First-principles data

Q: What does HSE give for rhombohedral SiNF (R3m)?
A: The theoretical E_g^dir is 6.60 eV.

Task: estimate the HSE result for trigonal MnTiWO6 (P-31c).
Answer: theoretical E_g^dir 3.30 eV and theoretical E_gap with SO coupling 3.25 eV

Task: estimate the HSE result for monoclinic RbMgPuTe3 (P2_1/m).
Answer: theoretical E_g^dir 1.92 eV

Q: What does HSE give for Sr3La4O9 (Cc)?
A: The theoretical E_g^dir is 5.36 eV, the D_calc is 6.14 g cm⁻³ and the E_hull (compound itself excluded from the hull) is 59 meV/atom.